Calculated properties

Formula  Symmetry  Case  Method  Remark  Result
K2Fe2O9As2  #62  -  HSE  -  calculated band-gap energy 2.9 eV
Sr3IrO6  P1  -  r²SCAN  -  net magnetic moment μ 0.0 μB/atom
CaCrP2O8  #147  -  r2SCAN+U  -  E_above_hull 74 meV/atom; mass per unit volume 3.45 g cm⁻³
LaIn3Se6  P21/m  -  r2SCAN+rVV10  -  Se 4p PDOS per atom integrated over occupied states 4.5; DOS-weighted average of E − E_VBM over occupied Se 4p states -2.28 eV
CaYNi8C2 (calcium yttrium nickel carbide)  #191  -  r²SCAN  -  Vzz(Ca) 2.52 ×10²¹ V/m²; (Vxx − Vyy)/Vzz at the Ca site 0.00; magnitude of the Ca quadrupole coupling constant 2.49 MHz; highest pure quadrupole resonance frequency of calcium 0.533 MHz; Vzz(Y) 8.20 ×10²¹ V/m²; (Vxx − Vyy)/Vzz at the Y site 0.00
Ca4Al6O13 (calcium aluminum oxide)  #217  Nb_Al defect, 1/12 substitution  B3LYP  -  calculated largest energy gap near the Fermi level 3.858 eV; calculated energy of the lowest unoccupied state relative to the highest occupied state 1.985 eV
Hf3SnC (hafnium tin carbide)  #221  -  r²SCAN  -  mass per unit volume 12.13 g cm⁻³; avg. NN distance rNN 2.437 Å; unit-cell parameter a 4.501 Å; mean Hf-site bond distance (CN = 2) 2.251 Å
Ti2Ni2GaSb (titanium nickel gallium antimonide)  #122  -  r2SCAN with HSE06 band edges  -  p-type limit of EF − EV 0.46 eV; n-type doping limit below the CBM -0.43 eV
intermetallic MgW2Ir3  #123  -  r²SCAN  -  formation enthalpy -0.3 eV atom⁻¹
Ni2SnSb  P-6m2  -  GGA-PBEsol  -  lowest zone-center optical phonon frequency (negative if imaginary) 139.5 cm⁻¹; ab-plane electron-phonon resistivity at 300 K 6.168 μΩ·cm; phonon-induced electrical resistivity in the c direction at 300 K 14.39 μΩ·cm; electron-phonon mass enhancement parameter λ 0.253; electron mean free path λ (300 K) 13.52 nm
Ti3Se4  C2/m  dilute Pt solute  r²SCAN  it replaces Se  solution energy at the solubility limit 1.29 eV; ΔV -4.3 Å³ per solute atom
intermetallic Zr2TaFe  #99  -  r²SCAN  -  Zr 4d PDOS per atom integrated over occupied states 3.2; occupied Zr 4d band center relative to the Fermi level -1.51 eV; Ta 5d PDOS per atom integrated over occupied states 4.0; occupied Ta 5d band center relative to the Fermi level -2.17 eV; Fe 3d PDOS per atom integrated over occupied states 6.8; occupied Fe 3d band center relative to the Fermi level -1.98 eV
BaAgInF6 (barium silver indium fluoride)  #149  hole transport  HSE06+SOC  The holes are so heavy that they may hop rather than move in bands, which the calculation assumes  Seebeck coefficient at 600 K and a carrier concentration of 1e+18 cm⁻³ 864 μV K⁻¹; Seebeck coefficient at 600 K and a carrier concentration of 1e+19 cm⁻³ 666 μV K⁻¹; Seebeck coefficient at 600 K and a carrier concentration of 1e+20 cm⁻³ 467 μV K⁻¹; Seebeck coefficient at 600 K and a carrier concentration of 1e+21 cm⁻³ 267 μV K⁻¹
InTlSiF6  #156  -  r²SCAN  -  electron eff. mass (ab plane) 0.81 m₀; electron effective mass along [001] 0.89 m₀
half-Heusler SnAuMg  #216  -  r²SCAN  -  superconducting Tc (mu* = 0.10) 0.00 K; superconducting Tc (mu* = 0.16) 0.00 K
Fe2Ge3 (iron germanide)  #116  -  r²SCAN  -  net magnetic moment μ 0.0 μB/atom